First-principles data

Crystal & Symmetry & Method & Calculated band gap [eV] \\
\hline
ScY2La3Te6 & C2/m & HSE & 0.0 \\